DFT results

Co3Si2Ge (space group P-3m1); r²SCAN; unit cell volume (6 atoms) 66.59 Å³
CaZnSn (space group F4̄3m); r²SCAN; unit cell volume (12 atoms) 295.6 Å³
Co₂ZrSi₂ (space group I4/mmm); LDA; unit cell volume (Z = 2) 128.9 Å³; volume per atom 12.89 Å³
Pt₂Zn₄AlSi (space group P6̄m2); PET-OMAD-S (machine-learned potential); unit cell volume 120.7 Å³; number of formula units Z 1; volume per atom 15.08 Å³
Na4VO4 (space group P-1); r²SCAN; unit cell volume (Z = 2) 244.1 Å³; volume per atom 13.56 Å³
K₂NbSe₂ (space group R3m); r2SCAN+rVV10; unit cell volume (hexagonal axes) 420.2 Å³; number of atoms in the cell 15
MnCPH₆Cl₃ (space group P1); r2SCAN+rVV10; unit cell volume (24 atoms) 342.2 Å³
MnPd (space group P4/mmm); PBEsol (remark: not the ground state); unit cell volume (Z = 1) 28.79 Å³